Simulation summary

formula & symmetry & theory & remark & E_f [eV per atom] \\
\hline
LaGe2Al2 & I4/mmm, No. 139 & HSE06 hybrid DFT & doubtful: it includes the strain energy of another functional's geometry & -0.45 \\